Simulation summary

Cu2MoO5 (C2/m, #12) by r2SCAN → lowest zone-center optical phonon frequency 64 cm^-1